We ran r2SCAN meta-GGA on Heusler TiCo2Si and found that its volume of the unit cell is 187.4 Å³, its number of formula units Z is 4 and its volume per atom is 11.71 Å³.
We ran DFT (PBEsol) on ScMnCo4Sn2 (space group I41/amd) and found that its unit cell volume (32 atoms) is 434.2 Å³.